Computed values

- Zr2AlC MAX phase in P63/mmc: r2SCAN+SOC cell volume (Z = 2) 139.2 Å³, volume per atom 17.39 Å³
- SiGeO4 in I-4m2: MACE-MPA-0 (machine-learned potential) cell volume (12 atoms) 230.2 Å³, volume per atom 19.18 Å³
- SbSeI in #62: r2SCAN+rVV10 cell volume 406.9 Å³, number of formula units Z 4, volume per atom 33.91 Å³
- ScHfN₂ in #194: DFT-r2SCAN cell volume (8 atoms) 91.44 Å³, volume per atom 11.43 Å³
- SrPtSi in P213: DFT-PBEsol cell volume (Z = 4) 272.1 Å³
- TaGe in #194: PET-MAD-S 1.6 (machine-learned potential) cell volume (Z = 2) 86.33 Å³, volume per atom 21.58 Å³
- Be4SeS3 in P-43m: DFT (LDA) cell volume 115.9 Å³, number of formula units Z 1
- Al2InN3 in Cmc21: MACE-MPA-0 (machine-learned potential) cell volume 290.7 Å³, number of atoms in the cell 24, volume per atom 12.11 Å³
- Cr₂N in #136: r2SCAN+rVV10 cell volume (6 atoms) 57.49 Å³
- Ca₃Hf₂O₇ in #36: DFT-r2SCAN cell volume (Z = 4) 638.4 Å³
- CoPtNi2Si5 in P3m1: PET-OMat-S (machine-learned potential) cell volume (9 atoms) 122.8 Å³
- KLiNb2O6 in R3: r2SCAN+D3(BJ)-ATM cell volume (hexagonal axes) 371.3 Å³, number of formula units Z 3
- HgIn₂Se₂ in #166: vdW-DF3-opt2 cell volume (hexagonal axes) 469.5 Å³, number of formula units Z 3
- YCr₂Al₂₀ in #227: DFT-r2SCAN cell volume 2955 Å³, number of atoms in the cell 184, volume per atom 16.06 Å³
- Sc₃MgIn₂ in #123: DFT-r2SCAN cell volume 134.6 Å³, number of formula units Z 1, volume per atom 22.44 Å³
- W₂MoReS₈ in #6: PBE+D3(BJ) cell volume (Z = 1) 212.1 Å³, volume per atom 17.67 Å³
- CaCuPtSi₂ in #119: HSE12 cell volume (Z = 2) 168.1 Å³
- HfTi3In2Al2 in I4mm: PET-OMAD-S (machine-learned potential) cell volume 283.8 Å³, number of formula units Z 2, volume per atom 17.74 Å³
- Ti3NbN4 in Pm-3m: DFT-r2SCAN cell volume 78.64 Å³, number of atoms in the cell 8, volume per atom 9.830 Å³
- LaIr2GaSi in P4/nmm: DFT-r2SCAN cell volume (10 atoms) 181.2 Å³, volume per atom 18.12 Å³
- Ba₂Cd in #139: PBEsol+SOC cell volume 261.7 Å³, number of atoms in the cell 6
- ZrSe₂ in #186: r2SCAN+rVV10 cell volume 156.0 Å³, number of formula units Z 2
- Te₂SnO₆ in #14: DFT-PBEsol cell volume 312.8 Å³, number of formula units Z 2, volume per atom 17.38 Å³
- AuSb₂S₂ in #11: rVV10 cell volume 247.1 Å³, number of atoms in the cell 10